monoclinic SnSeS (C2/m, No. 12) (at 300 K) was studied in r2SCAN+rVV10, where its lattice thermal conductivity equals 8.3 W/(m K), its isotopically pure lattice thermal conductivity equals 8.5 W/(m K), its lattice thermal conductivity in 100 nm grains equals 4.9 W/(m K), its lattice thermal diffusivity equals 5.4 mm²/s, its isochoric heat capacity equals 1.55 MJ/(m³ K) and its heat capacity weighted anharmonic linewidth percent of frequency equals 2.1.